r²SCAN predicts that tetragonal CaRh2B2N (space group I4/mmm, No. 139) has an energy above the ground-state hull of 21 meV atom⁻¹, a cohesive energy (E_coh) of 5.92 eV atom⁻¹, a N(E_F) of 0.25 per eV per atom, an unrenormalised electronic heat capacity coefficient of 3.54 mJ/(mol K²) and a crystallographic density D_x of 6.47 g/cm³.
r²SCAN gives hexagonal copper silicide Cu5Si (space group P-62m, No. 189) an energy above the ground-state hull of 15 meV atom⁻¹, a cohesive energy (E_coh) of 4.08 eV atom⁻¹, a N(E_F) of 0.31 per eV per atom, an unrenormalised electronic heat capacity coefficient of 4.44 mJ/(mol K²) and a crystallographic density D_x of 8.31 g/cm³. As measured, Cu5Si (cubic, P4332) has a density of 7.9 g/cm³.
r²SCAN gives LaRuSn3 (space group I4mm) an energy above the ground-state hull of 42 meV atom⁻¹, a cohesive energy (E_coh) of 4.52 eV atom⁻¹, a N(E_F) of 0.40 per eV per atom, an unrenormalised electronic heat capacity coefficient of 4.70 mJ/(mol K²), a crystallographic density D_x of 7.87 g/cm³ and a heat of formation with spin-orbit effects included of -0.521 eV atom⁻¹.
r²SCAN predicts that orthorhombic intermetallic Y2AuZn5 (space group Cmcm, No. 63) has an energy above the ground-state hull of 17 meV atom⁻¹, a cohesive energy (E_coh) of 2.87 eV atom⁻¹, a N(E_F) of 0.48 per eV per atom, an unrenormalised electronic heat capacity coefficient of 9.12 mJ/(mol K²), a crystallographic density D_x of 7.75 g/cm³ and a heat of formation with spin-orbit effects included of -0.506 eV atom⁻¹.
r²SCAN predicts that monoclinic scandium zirconium phosphide Sc5ZrP6 (space group C2/m, No. 12) has an energy above the ground-state hull of 0.0 meV atom⁻¹, a cohesive energy (E_coh) of 5.53 eV atom⁻¹, a N(E_F) of 0.17 per eV per atom, an unrenormalised electronic heat capacity coefficient of 4.8 mJ/(mol K²) and a crystallographic density D_x of 3.71 g/cm³.
r²SCAN predicts that Y6MgCu2 (space group Immm) has an energy above the ground-state hull of 23 meV atom⁻¹, a cohesive energy (E_coh) of 3.91 eV atom⁻¹, a N(E_F) of 0.84 per eV per atom, an unrenormalised electronic heat capacity coefficient of 17.91 mJ/(mol K²) and a crystallographic density D_x of 4.68 g/cm³.
r²SCAN predicts that tetragonal intermetallic Sc4In (space group I4/mmm, No. 139) has an energy above the ground-state hull of 97 meV atom⁻¹, a cohesive energy (E_coh) of 3.91 eV atom⁻¹, a N(E_F) of 0.56 per eV per atom, an unrenormalised electronic heat capacity coefficient of 6.55 mJ/(mol K²) and a crystallographic density D_x of 4.03 g/cm³.
r²SCAN gives Ba2Pd4AlSn (space group P-3m1) an energy above the ground-state hull of 68 meV atom⁻¹, a cohesive energy (E_coh) of 4.13 eV atom⁻¹, a N(E_F) of 0.54 per eV per atom, an unrenormalised electronic heat capacity coefficient of 10.24 mJ/(mol K²), a crystallographic density D_x of 7.01 g/cm³ and a heat of formation with spin-orbit effects included of -0.716 eV atom⁻¹.
r²SCAN predicts that Y4ScIn5 (space group P4/mmm) has an energy above the ground-state hull of 24 meV atom⁻¹, a cohesive energy (E_coh) of 3.83 eV atom⁻¹, a N(E_F) of 0.47 per eV per atom, an unrenormalised electronic heat capacity coefficient of 11.2 mJ/(mol K²) and a crystallographic density D_x of 6.32 g/cm³.
r²SCAN gives tetragonal nickel germanide NiGe (space group P4/nmm, No. 129) an energy above the ground-state hull of 122 meV atom⁻¹, a cohesive energy (E_coh) of 4.41 eV atom⁻¹, a N(E_F) of 0.29 per eV per atom, an unrenormalised electronic heat capacity coefficient of 1.36 mJ/(mol K²) and a crystallographic density D_x of 8.41 g/cm³.
r²SCAN gives tetragonal yttrium chromium silicide YCr2Si2 (space group I4/mmm, No. 139) an energy above the ground-state hull of 0.0 meV atom⁻¹, a cohesive energy (E_coh) of 4.65 eV atom⁻¹, a N(E_F) of 0.43 per eV per atom, an unrenormalised electronic heat capacity coefficient of 5.10 mJ/(mol K²) and a crystallographic density D_x of 4.88 g/cm³.
r²SCAN gives tetragonal intermetallic Ba2AuAl7 (space group P4mm, No. 99) an energy above the ground-state hull of 0.0 meV atom⁻¹, a cohesive energy (E_coh) of 3.66 eV atom⁻¹, a N(E_F) of 0.33 per eV per atom, an unrenormalised electronic heat capacity coefficient of 7.7 mJ/(mol K²), a crystallographic density D_x of 4.72 g/cm³ and a heat of formation with spin-orbit effects included of -0.401 eV atom⁻¹.
r²SCAN gives Sc2Hf2Ag (space group I4/mmm) an energy above the ground-state hull of 54 meV atom⁻¹, a cohesive energy (E_coh) of 4.79 eV atom⁻¹, a N(E_F) of 0.96 per eV per atom, an unrenormalised electronic heat capacity coefficient of 11.25 mJ/(mol K²), a crystallographic density D_x of 8.43 g/cm³ and a heat of formation with spin-orbit effects included of -0.067 eV atom⁻¹.
r²SCAN predicts that monoclinic intermetallic Ba6ZnGa3 (space group P21/m, No. 11) has an energy above the ground-state hull of 93 meV atom⁻¹, a cohesive energy (E_coh) of 2.47 eV atom⁻¹, a N(E_F) of 0.66 per eV per atom, an unrenormalised electronic heat capacity coefficient of 15.5 mJ/(mol K²) and a crystallographic density D_x of 4.95 g/cm³.
r²SCAN predicts that Ni9Se8 (space group Fm-3m) has an energy above the ground-state hull of 22 meV atom⁻¹, a cohesive energy (E_coh) of 3.96 eV atom⁻¹, a N(E_F) of 0.69 per eV per atom, an unrenormalised electronic heat capacity coefficient of 27.7 mJ/(mol K²) and a crystallographic density D_x of 6.68 g/cm³.
r²SCAN gives hexagonal intermetallic YRh2Ga3 (space group P6/mmm, No. 191) an energy above the ground-state hull of 62 meV atom⁻¹, a cohesive energy (E_coh) of 4.71 eV atom⁻¹, a N(E_F) of 0.57 per eV per atom, an unrenormalised electronic heat capacity coefficient of 7.98 mJ/(mol K²) and a crystallographic density D_x of 8.25 g/cm³.
r²SCAN predicts that hexagonal intermetallic Y2MnAl3 (space group P63/mmc, No. 194) has an energy above the ground-state hull of 0.0 meV atom⁻¹, a cohesive energy (E_coh) of 4.21 eV atom⁻¹, a N(E_F) of 0.58 per eV per atom, an unrenormalised electronic heat capacity coefficient of 8.22 mJ/(mol K²) and a crystallographic density D_x of 4.31 g/cm³.
r²SCAN gives B2 ScRh (space group Pm-3m, No. 221) an energy above the ground-state hull of 0.0 meV atom⁻¹, a cohesive energy (E_coh) of 5.81 eV atom⁻¹, a N(E_F) of 0.27 per eV per atom, an unrenormalised electronic heat capacity coefficient of 1.28 mJ/(mol K²) and a crystallographic density D_x of 7.42 g/cm³. When ScRh (Pm-3m) is measured, the Sommerfeld coefficient is 1.57 mJ/(mol K²) (CsCl type).
r²SCAN gives La2Pd8As (space group Amm2) an energy above the ground-state hull of 0.0 meV atom⁻¹, a cohesive energy (E_coh) of 4.72 eV atom⁻¹, a N(E_F) of 0.41 per eV per atom, an unrenormalised electronic heat capacity coefficient of 10.8 mJ/(mol K²) and a crystallographic density D_x of 9.60 g/cm³.
r²SCAN gives orthorhombic molybdenum manganese boride MoMnB3 (space group Cmcm, No. 63) an energy above the ground-state hull of 63 meV atom⁻¹, a cohesive energy (E_coh) of 5.88 eV atom⁻¹, a N(E_F) of 0.32 per eV per atom, an unrenormalised electronic heat capacity coefficient of 3.70 mJ/(mol K²) and a crystallographic density D_x of 7.09 g/cm³.
r²SCAN+rVV10 predicts that monoclinic mercury gallium bromide Hg2GaBr (space group P21/m, No. 11) has an energy above the ground-state hull of 82 meV atom⁻¹, a cohesive energy (E_coh) of 1.73 eV atom⁻¹, a N(E_F) of 0.13 per eV per atom, an unrenormalised electronic heat capacity coefficient of 1.20 mJ/(mol K²), a crystallographic density D_x of 8.69 g/cm³ and a heat of formation with spin-orbit effects included of -0.216 eV atom⁻¹.
r²SCAN predicts that orthorhombic intermetallic CaLaIrCu (space group Amm2, No. 38) has an energy above the ground-state hull of 4 meV atom⁻¹, a cohesive energy (E_coh) of 4.71 eV atom⁻¹, a N(E_F) of 0.52 per eV per atom, an unrenormalised electronic heat capacity coefficient of 4.96 mJ/(mol K²), a crystallographic density D_x of 7.67 g/cm³ and a heat of formation with spin-orbit effects included of -0.431 eV atom⁻¹.
r²SCAN gives monoclinic strontium palladium antimonide Sr2Pd6Sb (space group C2/m, No. 12) an energy above the ground-state hull of 32 meV atom⁻¹, a cohesive energy (E_coh) of 4.02 eV atom⁻¹, a N(E_F) of 0.51 per eV per atom, an unrenormalised electronic heat capacity coefficient of 10.71 mJ/(mol K²), a crystallographic density D_x of 8.57 g/cm³ and a heat of formation with spin-orbit effects included of -0.603 eV atom⁻¹.
r²SCAN gives cubic intermetallic Ba12SrAu6 (space group Im-3, No. 204) an energy above the ground-state hull of 32 meV atom⁻¹, a cohesive energy (E_coh) of 2.97 eV atom⁻¹, a N(E_F) of 0.78 per eV per atom, an unrenormalised electronic heat capacity coefficient of 35.0 mJ/(mol K²), a crystallographic density D_x of 5.44 g/cm³ and a heat of formation with spin-orbit effects included of -0.505 eV atom⁻¹.
r²SCAN+rVV10 gives orthorhombic rubidium barium indium arsenide Rb2BaInAs2 (space group Pmc21, No. 26) an energy above the ground-state hull of 39 meV atom⁻¹, a cohesive energy (E_coh) of 2.87 eV atom⁻¹, a N(E_F) of 0.23 per eV per atom, an unrenormalised electronic heat capacity coefficient of 3.24 mJ/(mol K²) and a crystallographic density D_x of 4.69 g/cm³.
r²SCAN predicts that Y4GaC2Bi (space group P-6m2) has an energy above the ground-state hull of 109 meV atom⁻¹, a cohesive energy (E_coh) of 5.21 eV atom⁻¹, a N(E_F) of 0.20 per eV per atom, an unrenormalised electronic heat capacity coefficient of 3.68 mJ/(mol K²), a crystallographic density D_x of 6.16 g/cm³ and a heat of formation with spin-orbit effects included of -0.604 eV atom⁻¹.
r²SCAN+U gives tetragonal copper magnesium zinc oxide CuMg6ZnO8 (space group P4/mmm, No. 123) an energy above the ground-state hull of 35 meV atom⁻¹, a N(E_F) of 0.04 per eV per atom, an unrenormalised electronic heat capacity coefficient of 1.6 mJ/(mol K²) and a crystallographic density D_x of 4.47 g/cm³.
r²SCAN predicts that monoclinic strontium iridium silicide Sr2Ir2Si (space group C2/c, No. 15) has an energy above the ground-state hull of 9 meV atom⁻¹, a cohesive energy (E_coh) of 5.13 eV atom⁻¹, a N(E_F) of 0.29 per eV per atom, an unrenormalised electronic heat capacity coefficient of 3.45 mJ/(mol K²), a crystallographic density D_x of 8.76 g/cm³ and a heat of formation with spin-orbit effects included of -0.611 eV atom⁻¹.
r²SCAN predicts that orthorhombic intermetallic W2CoRh5 (space group Amm2, No. 38) has an energy above the ground-state hull of 23 meV atom⁻¹, a cohesive energy (E_coh) of 6.20 eV atom⁻¹, a N(E_F) of 0.48 per eV per atom, an unrenormalised electronic heat capacity coefficient of 9.04 mJ/(mol K²), a crystallographic density D_x of 14.22 g/cm³ and a heat of formation with spin-orbit effects included of -0.209 eV atom⁻¹.
r²SCAN gives orthorhombic intermetallic Sr2IrPdGa4 (space group Amm2, No. 38) an energy above the ground-state hull of 37 meV atom⁻¹, a cohesive energy (E_coh) of 3.91 eV atom⁻¹, a N(E_F) of 0.47 per eV per atom, an unrenormalised electronic heat capacity coefficient of 8.80 mJ/(mol K²), a crystallographic density D_x of 7.23 g/cm³ and a heat of formation with spin-orbit effects included of -0.635 eV atom⁻¹.
r²SCAN predicts that hexagonal rubidium gadolinium fluoride Rb2GdF6 (space group P-62m, No. 189) has an energy above the ground-state hull of 55 meV atom⁻¹, a cohesive energy (E_coh) of 4.46 eV atom⁻¹, a N(E_F) of 1.00 per eV per atom, an unrenormalised electronic heat capacity coefficient of 21.33 mJ/(mol K²) and a crystallographic density D_x of 4.86 g/cm³.
r²SCAN gives Sc2AsP (space group P63/mmc) an energy above the ground-state hull of 37 meV atom⁻¹, a cohesive energy (E_coh) of 5.18 eV atom⁻¹, a N(E_F) of 0.12 per eV per atom, an unrenormalised electronic heat capacity coefficient of 1.16 mJ/(mol K²) and a crystallographic density D_x of 4.08 g/cm³.